First-principles data

[r2SCAN+SOC] Pt2Si3 (space group P63/mmc): N(E) within ~0.4 eV of EF = 0.255 states/eV per atom
[r2SCAN+U] rutile-type ZrO₂ (space group P4₂/mnm): crystal density = 5.30 g/cc; vs experiment: ZrO2 (phase not stated): density 5.68 g/cm³ (powder, 298 K)
[r2SCAN+U+rVV10] TiBr₂F (space group Immm): mean net atomic charge of Ti from Bader analysis = 1.95 e, mean net atomic charge of Br from Bader analysis = -0.59 e, mean net atomic charge of F from Bader analysis = -0.76 e
[r2SCAN with HSE06 band edges] rhombohedral AlF₃, Mg_{Al} (remark: further charges may be stable): number of unpaired electrons per defect of charge 0 = 1, number of unpaired electrons per defect of charge -1 = 0.00
[r2SCAN+U+rVV10] KScVCl₆ (space group P3̄1c): ⟨μ_spin(V)⟩ including induced moments = 3 μ_B
[r²SCAN] NaBeGaCl4 (space group P21/m): average Bader volume per Na atom = 9.7 Å^3, average Bader volume per Be atom = 1.8 Å^3, average Bader volume per Ga atom = 25.1 Å^3, average Bader volume per Cl atom = 32.2 Å^3
[HSE06] C3H7ClOSn (space group P21/c): calculated band gap Eg = 4.11 eV
[r²SCAN] Sn-doped TiGe₂(010)/Ge(001) interface (Sn on Ge site), 1.24×10¹⁴ cm⁻² (remark: the Fermi level reaches a band edge; an idealized interface; this method failed its lab check): electron Schottky barrier height = 0.34 eV, SBH for holes = 0.01 eV
[r2SCAN+rVV10] Ir(111) contact to HfSe₂ monolayer (remark: the sheet didn't stay whole): energy per unit area to separate the interface into unrelaxed slabs = 1.85 J m⁻², interlayer distance = 2.43 Å, contact work function = 5.59 eV, vacuum level (VL) shift due to the added sheet = -0.694 eV
[r2SCAN+U and HSE06] CaMn2(P2O7)2 (space group P1): frequency of the strongest IR mode = 996 cm⁻¹, highest infrared intensity among the vibrational modes = 3014 km/mol, total infrared intensity = 19229 km/mol, highest polar longitudinal optical phonon frequency = 1298 cm⁻¹
[BEEF-vdW] Sc₃In₃HfSe₈ (space group R3̄m): bulk modulus K = 34 GPa
[PBEsol] Fe3Ge (space group Fm-3m), Pt substituting for Ge, 1 in 8: substitution energy E_sub = 0.91 eV
[r2SCAN+rVV10] Bi₃ScS₆ (space group P2₁/m): stiffness coefficient c11 = 60.5 GPa, stiffness coefficient c12 = 23.7 GPa, stiffness coefficient c13 = 36.6 GPa, stiffness coefficient c22 = 97.7 GPa, stiffness coefficient c23 = 32.1 GPa, stiffness coefficient c33 = 81.8 GPa
[r2SCAN+U] Li₂MnSn₃O₈ (space group R3̄m): G-modulus = 59 GPa, elastic modulus = 147 GPa
[r2SCAN+rVV10] MoO₃(100) on a KMgF₃(110) substrate: W_sep = 0.235 J m⁻², shortest film–substrate distance = 2.72 Å, interface dipole = 0.130 eV
[r2SCAN+rVV10] ordered W₀.₇₅Mo₀.₂₅Se₂ (space group P6̄m2): electron effective mass m* = 0.74 m0
[r2SCAN shifted to the HSE06 gap + SOC] Pb₂SeBr₂ (space group R3̄m): calculated absorption onset relative to the band gap = 0.13 eV, absorption threshold for vertical transitions at α = 10 μm⁻¹ = 2.42 eV, α at 589 nm (direct transitions only) = 2.7 per μm, η_max of an ideal 0.5 μm thick solar cell (direct transitions only) = 27.6 %
[r2SCAN+rVV10] ZrTaVO₇ (space group P2₁/m): average volume per atom = 14.4 A^3/atom
[r2SCAN+rVV10] Na₂HfGeTe₄ (space group P2/m): dNN(Hf–Te) = 2.87 Å, dNN(Ge–Te) = 2.94 Å, dNN(Na–Te) = 3.16 Å
[r2SCAN with HSE06 band edges] Mg₃SeS₂ (space group Immm), Va_{S} (remark: further charges may be stable): PL FWHM (300 K, hole capture, initial charge +1) = 0.50 eV
[r2SCAN+rVV10] C₁₄H₁₅NO₂S (space group P1̄): stiffness coefficient c44 = 5.4 GPa, stiffness coefficient c55 = 8.8 GPa, stiffness coefficient c66 = 5.4 GPa, stiffness coefficient c14 = 1.8 GPa, stiffness coefficient c15 = 4.3 GPa, stiffness coefficient c16 = 2.3 GPa
[PBEsol] Sn₃TeSeS₄, two-dimensional crystal: calculated lowest direct bandgap = 1.231 eV
[r²SCAN] Tm₂Au (space group Pnma): ε2 at 3 eV excluding the intraband (Drude) term = 8.9, ε2 at 5 eV excluding the intraband (Drude) term = 5.8
[rVV10] AuF₂ (space group Cmce), two-dimensional crystal, 2-layer: cleavage energy Ecl = 0.48 J m⁻²